1. C6H12ClCuNO5 (Cc): hybrid DFT (HSE06) calculated direct gap Eg^dir 4.03 eV
2. Na5MnZr2F15 (Cmcm): r²SCAN+U E_f -3.51 eV per atom
3. Sb2S2Te (R-3m): r²SCAN+D4 calculated smallest direct gap 0.991 eV
4. amorphous Si92.9H7.1 (2.4 g/cc): r²SCAN+rVV10 (remark: a learned potential made the glass) calculated pressure 3.6 GPa
5. Ca3Au8Si3 (C2/m): DFT (r2SCAN) modulus of rigidity (G) 29.9 GPa, E-modulus 80.8 GPa, Poisson's ratio ν 0.35, density ρ 10.9 g/cm³, bulk modulus −V(∂P/∂V) 87.4 GPa, Ranganathan–Ostoja-Starzewski anisotropy index 0.58
6. CoB (cobalt monoboride) (Pnma), dilute In dopant: DFT (r2SCAN) E_sol(In) 4.31 eV, solution energy of In at the solubility limit 4.31 eV, change in supercell volume due to one In atom 10.7 Å³
7. γ-barium aluminum pentafluoride: DFT (r2SCAN) frequency of the most intense IR-active phonon 677 cm-1, intensity of the strongest infrared line 247 km/mol, sum of infrared (IR) band intensities 2008 km/mol, maximum polar-mode LO frequency ωLO 743 cm-1
8. LiTiF5 (Immm): DFT (r2SCAN) average volume per atom 12.9 Å3/atom
9. Ca2RhAgN (P4/mmm): DFT (r2SCAN) ωp 4.7 eV, r.m.s. band velocity at the Fermi level 0.64 ×10⁶ m/s, density of states at the Fermi level for both spins 0.39 per eV per atom, dimensionless electron–phonon coupling (EPC) strength λ 0.18, λtr 0.19, λtr-weighted median phonon energy 18 meV
10. Zr8Ga2C3N3 (P-3m1): DFT (r2SCAN) E_f -1.27 eV per atom
11. In2Al5P3Sb4 (R3m): hybrid DFT (HSE06) average volume per atom 26.8 Å3/atom
12. Bi2TeSe2 (R3m), holes: HSE06 with spin–orbit coupling Seebeck coefficient (1e+18 cm⁻³ doping, 300 K) 97 μV K⁻¹, Seebeck coefficient (1e+19 cm⁻³ doping, 300 K) 151 μV K⁻¹, Seebeck coefficient (1e+20 cm⁻³ doping, 300 K) 121 μV K⁻¹, Seebeck coefficient (1e+21 cm⁻³ doping, 300 K) 36 μV K⁻¹
13. Li2Sn(OH)6·2H2O (P21/c): DFT (r2SCAN) 11 component of the elastic stiffness tensor in Voigt notation 72.9 GPa, 12 component of the elastic stiffness tensor in Voigt notation 21.6 GPa, 13 component of the elastic stiffness tensor in Voigt notation 28.3 GPa, 22 component of the elastic stiffness tensor in Voigt notation 44.6 GPa, 23 component of the elastic stiffness tensor in Voigt notation 23.7 GPa, 33 component of the elastic stiffness tensor in Voigt notation 74.2 GPa
14. KGd(SO4)2 (P-1): r²SCAN shifted to the HSE06 gap long-wavelength refractive index 1.59, electronic dielectric constant 2.54, optical constant n at 589 nm 1.60, birefringence in the long-wavelength limit 0.020, birefringence (λ = 589 nm) 0.021, Abbe number (νd) 97
15. CaCuF4 (I4/mcm), (101) surface, ending in F over Cu and, on the other side, ending in F over Ca: DFT (r2SCAN) γ_avg 0.72 J m-2, E_CBM − ESS (lowest unoccupied surface state) 0.29 eV, average tensile surface stress (τ11 + τ22)/2 0.1 N/m
16. Ti4MoC4 (I4/m): DFT (r2SCAN) ħω_p (intraband, unscreened) 3.83 eV, lowest of the three principal unscreened plasma energies 3.67 eV, energy of the lowest plasmon mode 12.04 eV, opaque-surface solar absorptance α_sol 47 %, visible light transmittance of a 10 nm film 27 %, spectral width of the hyperbolic regime 0.00 eV
17. Ba2Pb (Pnma): r²SCAN with spin–orbit coupling (remark: The undoped crystal's own electrons and holes change the coefficient by 10 μV/K or more up to 10¹⁸ per cm³ at 300 K, up to 10¹⁹ at 600 K and up to 10²⁰ at 900 K, and the second set's often at heavier doping and lower temperature too. Those values, of which some even have their sign reversed, hang on the gap, and on giving electrons and holes the same relaxation time. r2SCAN usually makes a gap too narrow) intrinsic carrier concentration at room temperature 3.2e+17 cm⁻³, intrinsic carrier concentration at 600 K 6e+18 cm⁻³, intrinsic carrier concentration at 900 K 2.8e+19 cm⁻³
18. Ca2Pd4GaAl3 (P-4m2): DFT (r2SCAN) R at λ = 450 nm 67 %, R at λ = 550 nm 71 %, R at λ = 633 nm 72 %, R at λ = 650 nm 74 %
19. Ag2SeO4(001)/RbHoO2(0001) junction: r²SCAN+rVV10 with HSE06 band edges (remark: 4f levels left out) valence band offset of Ag2SeO4 with respect to RbHoO2 -0.99 eV, conduction band offset of Ag2SeO4 with respect to RbHoO2 -4.02 eV
20. CrMn6B2 (Immm): DFT (r2SCAN) magnetization 1.77 T, spin polarization at the Fermi level -26 %
21. ScSiTe3 (P-31m), Si vacancy: r²SCAN+rVV10 with HSE06 band edges (remark: further charges may be stable) unpaired-spin count for q = +2 0.00, unpaired-spin count for q = +1 1, unpaired-spin count for q = 0 0.00, unpaired-spin count for q = -2 0.00
22. orthorhombic barium metatitanate: WC harmonic average of the effective mass of holes over crystal directions 1.380 mₑ
23. Ti6MnGe (R-3m): DFT (r2SCAN) largest site-resolved magnetic moment 2.70 Bohr magnetons, magnetization 0.00 T, spin polarization ratio at the Fermi energy (absolute value) 0.00 %
24. MnCo (Imma): DFT (r2SCAN) 11 component of the elastic stiffness tensor in Voigt notation 208 GPa, 12 component of the elastic stiffness tensor in Voigt notation 93.8 GPa, 13 component of the elastic stiffness tensor in Voigt notation 109 GPa, 22 component of the elastic stiffness tensor in Voigt notation 285 GPa, 23 component of the elastic stiffness tensor in Voigt notation 34.2 GPa, 33 component of the elastic stiffness tensor in Voigt notation 284 GPa